Computed values

Compound	Space group	Theory	Result
PdCuGa	C2/m	DFT (r2SCAN)	4d-projected local density of states at the Fermi level per eV per palladium atom 0.23; 3d-projected local density of states at the Fermi level per eV per copper atom 0.11; 4s-projected local density of states at the Fermi level per eV per gallium atom 0.070; 4p-projected local density of states at the Fermi level per eV per gallium atom 0.38
Sc<sub>6</sub>Fe<sub>2</sub>Pd	Immm	DFT (r2SCAN)	volume per atom 19.8 A^3/atom